Simulation summary

Within DFT-r2SCAN, orthorhombic TlBa2LaCu2O7 (Pmm2) is found to have a net spin moment of 0.00 μ_B/atom.
Within DFT-r2SCAN, cubic MoC (Fm-3m) is found to have a theoretical density of 8.65 g cm⁻³, a ΔE vs. competing phases of 319 meV atom⁻¹, an atomisation energy per atom of 6.46 eV/atom and an electronic DOS g(EF) of 0.58 per eV per atom. In experiments on MoC (Fm-3m), the density is 9.15 g/cm³ (fcc).
cubic ZnMo2O4 (Fd-3m) was studied in r2SCAN+U, where its formation enthalpy equals -1.88 eV/atom.
Within DFT-r2SCAN, monoclinic KMo2S4 (C2/m) is found to have a volume of 21.2 Å³ per atom.
AgAl (I41/amd) was studied in rev-vdW-DF2, where its DOS within ~0.2 eV of EF equals 0.348 states/eV per atom and its Fermi velocity averaged over the Fermi surface equals 10.53 10⁵ m/s.
orthorhombic W2Mn3B5 (Amm2) was studied in DFT-r2SCAN (remark: the magnetic order is undecided), where its site magnetic moment (max.) equals 2.57 μB, its Js equals 0.00 T, its absolute value of the spin polarization at EF equals 0.0 % and its energetic preference for ferromagnetism over the lowest-lying alternative ordering equals -3 meV per magnetic atom.
Li2CoGeS4 (Pc) was studied in DFT-r2SCAN, where its site magnetic moment (max.) equals 2.35 μB, its Js equals 0.00 T and its energetic preference for ferromagnetism over the lowest-lying alternative ordering equals -1 meV per magnetic atom.
Within r2SCAN+U, tetragonal Li2AlBO4 (I-4) is found to have a formation enthalpy of -2.80 eV/atom.
Within DFT-r2SCAN, orthorhombic IrPS (Pca21) is found to have a theoretical density of 9.30 g cm⁻³, a ΔE vs. competing phases of -212 meV atom⁻¹ and an atomisation energy per atom of 5.37 eV/atom. In the lab, IrPS (pyrite type) shows a density of 9.4 g/cm³ (298 K, X-ray density).
Ba2SnNbO6 (P4/mmm) was studied in SevenNet-l3i5 (machine-learned potential), where its volume equals 14.8 Å³ per atom.
orthorhombic Rb2Pd3Te4 (Fddd) was studied in rev-vdW-DF2, where its orientationally averaged effective hole mass (harmonic average) equals 0.662 m0.
NaMgVO4 (Cmcm) was studied in DFT-r2SCAN, where its volume equals 11.9 Å³ per atom.
Within r2SCAN, of the electrons alone, at long wavelengths, monoclinic TlAuCl4 (C2/c) is found to have a linear birefringence of 0.158 and a refractive index n of 2.045.
Within DFT-PBEsol, trigonal Hf2TaC2N (P-3m1) is found to have a bulk modulus K of 288 GPa.
antifluorite Na2S (Fm-3m) (at 1.5 GPa) was studied in GW (G0W0@PBE), where its calculated energy band gap equals 4.43 eV.
Within r2SCAN+rVV10, Hg2CdZnSe4 (I-4) is found to have a theoretical density of 6.88 g cm⁻³, a ΔE vs. competing phases of 19 meV atom⁻¹ and an atomisation energy per atom of 2.41 eV/atom.
YNi2Si (P63/mmc) was studied in DFT-r2SCAN, where its formation enthalpy equals -0.71 eV/atom.
Within PET-OMAD-S (machine-learned potential), rhombohedral ordered Mg0.5Zn0.5Te (R3m) (remark: without LO-TO splitting) is found to have a top zone-centre optical mode of 262 1/cm.
monoclinic BiIBr2 (C2/m) was studied in r2SCAN+D3, where its largest principal effective mass of holes equals 2.65 m0, its density of states effective mass of holes mdh equals 4.31 m0, its energy separation to the next band at the valence band maximum equals 0.22 eV, its smallest energy separation to the next band among states near the valence band maximum equals 0.04 eV and its limited electron DOS mass equals 0.99 m0.
Within r2SCAN+rVV10, orthorhombic Na2LiP (Cmcm) is found to have a net spin moment of 0.00 μ_B/atom.
Within DFT-r2SCAN, alpha-Mg2P2O7 is found to have an electronic dielectric constant of 2.59, a wavenumber of the lowest optical phonon at the Γ point of 75 1/cm and a maximum zone-center phonon frequency with LO-TO splitting of 1255 1/cm.
Within DFT-r2SCAN, tetragonal Tm2Pd2In (P4/mbm) is found to have a theoretical density of 10.50 g cm⁻³, a ΔE vs. competing phases of -20 meV atom⁻¹ and an electronic DOS g(EF) of 0.42 per eV per atom.
Within r2SCAN+D4, monoclinic ordered NbI3.5Cl0.5 (Cc) is found to have a theoretical density of 5.06 g cm⁻³.
tetragonal KTlSe2 (I4/mcm) was studied in DFT-PBE, where its net spin moment equals 0.00 μ_B/atom.